First-principles data

crystal & space group & theory & result \\
\hline
orthorhombic ZnLaFrSe3 & #63 & r2SCAN+rVV10 & hole mass (along a) 0.47 m_e; hole mass (along b) 5.0 m_e; hole mass (along c) 11 m_e \\
rhombohedral Sn3SrCs4Se9 & #146 & r2SCAN+rVV10 & hole mass (in the ab plane) 7.8 m_e; hole mass (along c) 3.8 m_e \\
monoclinic Gd5As2O10I & #12 & DFT (r2SCAN) & hole mass (at 5° from a) 7.7 m_e; hole mass (along b) 8.5 m_e; hole mass (at 5° from the normal to the ab plane) 15 m_e \\
orthorhombic ditantalum pentoxide (Ta2O5) & #63 & DFT (r2SCAN) & hole mass (along c) 0.72 m_e; hole mass (along b) 5.9 m_e; hole mass (along a) 8.8 m_e \\
rhombohedral PaLiSb2S6 & #146 & r2SCAN+rVV10 & hole mass (in the ab plane) 1.3 m_e; hole mass (along c) 2.9 m_e \\
rhombohedral AcTl2CsCl6 & #146 & r2SCAN+rVV10 & hole mass (in the ab plane) 2.2 m_e; hole mass (along c) 5.4 m_e \\
C5H3ClCuN2O2 & Pbcm & r2SCAN+rVV10 & hole mass (along b) 1.0 m_e; hole mass (along c) 11 m_e \\
NaPb2ScCl8 & P2/m & r2SCAN+rVV10 & hole mass (at 18° from the normal to the ab plane) 0.70 m_e; hole mass (at 18° from a) 2.0 m_e; hole mass (along b) 5.7 m_e \\
monoclinic C7H5BrO2 & #14 & r2SCAN+rVV10 & hole mass (at 2° from [10−1]) 4.2 m_e; hole mass (along b) 8.7 m_e; hole mass (at 21° from the normal to the bc plane) 15 m_e \\
triclinic C18H15Cl6NO5 & #1 & r2SCAN+rVV10 & hole mass (at 7° from a) 17 m_e; hole mass (at 21° from b) 32 m_e \\
orthorhombic MoN2F5 & #71 & r2SCAN+U+rVV10 & hole mass (along c) 13 m_e; hole mass (along b) 18 m_e; hole mass (along a) 43 m_e \\
tetragonal Cr2Ca2CsH11 & #139 & DFT (r2SCAN) & hole mass (in the ab plane) 8.2 m_e \\